Calculated properties

A dilute calcium dopant on a zirconium site (Ca_Zr) in cubic Zr4BN3 [Pm-3m, cubic] was studied in DFT (r2SCAN) (remark: with a chemical potential of -0.35 eV for the replaced atom), where its solution energy relative to the elemental solute equals 0.30 eV.